Simulation summary

* hexagonal BaTiO3 in P63/mmc, Nb on Ti's site, site 2a at 0 0 0: r²SCAN with HSE06 band edges (remark: further charges may be stable; The perfect crystal gains by a distortion that a defect or a carrier set off in another calculation, so it is probably unstable at 0 K, and these numbers are for the undistorted form) unpaired electrons (charge +1) 0.00, unpaired electrons (charge 0) 1
* RbCaF3 in Pm-3m: vdW-DF2 isotropic shear modulus 27.9 GPa, isotropic Young's modulus 70.7 GPa, isotropic Poisson's ratio 0.268, elastic constant C11 109 GPa, elastic constant C12 21.8 GPa, elastic constant C13 21.8 GPa [observed: shear modulus 27.28 GPa (cubic perovskite, 298 K, Hill average of measured single-crystal elastic constants, ultrasonic pulse), Poisson's ratio 0.27 (cubic perovskite, 298 K, Hill average of measured single-crystal elastic constants, ultrasonic pulse)]
* SrCa2O3 in P-3m1, holes: r²SCAN + SOC Seebeck coefficient at 900 K (doping 1e+18 per cm³) 832 μV/K, Seebeck coefficient at 900 K (doping 1e+19 per cm³) 634 μV/K, Seebeck coefficient at 900 K (doping 1e+20 per cm³) 436 μV/K, Seebeck coefficient at 900 K (doping 1e+21 per cm³) 247 μV/K
* SrAs2S4 in Cc: r²SCAN+rVV10 electron density of states mass 3.1 m_e, effective density of conduction states at 300 K 1.4e+20 per cm³, distance to the next conduction band 0.22 eV, hole mass 1.1 m_e, hole density of states mass 2.7 m_e, effective density of valence states at 300 K 1.1e+20 per cm³
* La3Pt2Al4 in C2/m: DFT-r2SCAN absorption of a small sphere in water (400 to 700 nm) 22 μm²/μm³, absorption of a small sphere in water (700 to 1350 nm) 5.5 μm²/μm³
* BaLa2SnO6 in R-3: WC lowest optical phonon at the zone centre (negative if imaginary) 82.01 cm⁻¹
* AgInGeSe4 in I-4, +0.5% uniaxial strain parallel to [001]: r²SCAN+D3(BJ) volume 26.0 Å³/atom
* ZnTe(110) (F-43m)/CuInO2(01-12) (R-3m): r²SCAN+rVV10 with HSE06 band edges valence offset (film less substrate) 0.821 eV, conduction offset (film less substrate) 1.17 eV